Rb₂U₃O₈(TeO₃)₂ (P-1, #2) / r2SCAN+SOC / magnitude of the valence-band spin splitting 0.00 meV / α (VB spin splitting) 0.00 eV Å / spin splitting Δ_CB 0.00 meV / linear spin-splitting coefficient of the conduction band 0.00 eV Å
AgSbCl6 (C2/m) / r2SCAN+SOC / magnitude of the valence-band spin splitting 0.00 meV / α (VB spin splitting) 0.00 eV Å / spin splitting Δ_CB 0.00 meV / linear spin-splitting coefficient of the conduction band 0.00 eV Å